DFT results

SnInIr (#216)
functional: linear response in PBEsol
dimensionless e-ph coupling constant: 0.56